Simulation summary

compound & symmetry & system & measured & theory & remark & result \\
\hline
Bi2MnO4 & P21/c & - & - & r2SCAN meta-GGA & - & ρ 7.97 g/cc; energy relative to competing phases 122 meV per atom; atomization energy per atom 4.14 eV atom⁻¹ \\
Sr₂PdAg₃Sb₄ & P-4m2, tetragonal & - & - & r2SCAN meta-GGA & - & electronic density of states near the Fermi level (within about 0.4 eV) 0.351 states/eV per atom \\
cubic Xe(111) with a cubic Ag(111) overlayer & - & - & Ag on Xe (solid): Schottky barrier for electrons 3.7 eV ((110) face, few-monolayer Xe film on clean Ag(110), inverse photoemission) & r2SCAN+rVV10 with HSE06 band edges & this method failed a lab check: a barrier's change between two metals on one substrate & electron Schottky barrier 2.86 eV; hole Schottky barrier 4.11 eV \\
La2Ge2Bi & Cmmm & - & - & r2SCAN+rVV10 & - & unscreened intraband plasma energy 3.76 eV; smallest principal Drude plasma energy ħω_p 2.74 eV; energy of the lowest plasmon mode 13.64 eV; solar absorptance of an opaque sample 46 %; T_lum (film thickness 10 nm) 23 %; hyperbolic window width 0.00 eV \\
Y₂Ni₅B₄ & C2/m, monoclinic & - & - & r2SCAN meta-GGA & - & per-atom electron population of the occupied Y(4d) states 2.1; barycentre of the filled part of the Y 4d band referenced to the Fermi energy -2.88 eV; per-atom electron population of the occupied Ni(3d) states 8.8; barycentre of the filled part of the Ni 3d band referenced to the Fermi energy -2.36 eV; per-atom electron population of the occupied B(2p) states 2.8; barycentre of the filled part of the B 2p band referenced to the Fermi energy -4.50 eV \\
BaSrAu₂S₂Br₂ & P4mm, tetragonal & - & - & TM & - & electronic density of states near the Fermi level (within about 0.2 eV) 0.424 states/eV per atom \\
C₁₃H₁₅NO₄ & P-1, triclinic & - & - & r2SCAN+rVV10 & - & average volume of carbon atoms by Bader partitioning 9.0 Å3; average volume of hydrogen atoms by Bader partitioning 6.4 Å3; average volume of oxygen atoms by Bader partitioning 13.8 Å3; average volume of nitrogen atoms by Bader partitioning 16.0 Å3 \\
Sc₅InYN₇ & R3m, rhombohedral & - & - & r2SCAN meta-GGA & - & lowest zone-center optical phonon frequency (negative if imaginary) 76.84 cm-1; mean phonon thermal conductivity κph at a temperature of 300 K 12.02 W m⁻¹ K⁻¹; 300 K lattice thermal conductivity (LTC) transverse to the c axis 13.38 W m⁻¹ K⁻¹; lattice thermal conductivity κL along c at room temperature 9.280 W m⁻¹ K⁻¹; isotopically pure lattice thermal conductivity κ_pure at room temperature, averaged over x, y and z 12.02 W m⁻¹ K⁻¹ \\
SrPd₂AsP & I4mm, tetragonal & - & - & r2SCAN meta-GGA & - & average Sr Bader charge 1.41 e; average Pd Bader charge -0.26 e; average As Bader charge -0.42 e; average P Bader charge -0.47 e \\
BaSrAg2Zn2 & P-3m1 & - & - & MS-B86bl & - & formation energy from the elements -0.25 eV atom⁻¹ \\
Ba₂ZnO₂F₂(105) & I4/mmm, tetragonal & terminated by a half-occupied layer of O over BaF, from the bulk band edges & - & HSE06 hybrid DFT & - & surface ionization energy 3.39 eV \\
KC₃ON₄H & P2₁/c, monoclinic & - & - & r2SCAN meta-GGA & - & calculated Eg 2.76 eV \\
C₁₈H₄₈GeSi₄ & R3, rhombohedral & - & - & r2SCAN+rVV10 & - & bulk modulus B0 10 GPa \\
InGaAsP & Cc, monoclinic & - & - & r2SCAN+rVV10 & - & average volume per atom 23.8 Å^3/atom \\
tetragonal Zr₃GeO₈(001) with a tetragonal SrO₂(001) overlayer & - & - & - & r2SCAN+rVV10 & - & work of interfacial separation 1.06 J m-2; d_min (film–substrate) 2.48 Å; interface dipole Δ -0.95 eV \\
KBiSe2 & R3m & (11-20) surface, 4.2 Å film & - & r2SCAN meta-GGA & - & surface electron affinity χ 2.30 eV \\